Computed values

HfLu2N3 (P-3m1) was studied in PET-OMat-S (machine-learned potential), where its unit-cell volume equals 76.12 Å³ and its number of atoms in the cell equals 6.